Calculated properties

According to r²SCAN+rVV10, single-layer antimonene on a Pt (111) electrode has a unrelaxed work of separation of 1.996 J/m², a spacing of 2.287 Å, a work function of the contact of 5.819 eV and a change of vacuum level on adding the sheet of -1.276 eV. According to DFT (r2SCAN), BaRhBN (space group P4/nmm) has a colour CIELAB (L*) of 66, a colour CIELAB (a*) of 0.00, a colour CIELAB (b*) of 5 and a colour CIELAB (C*) of 5.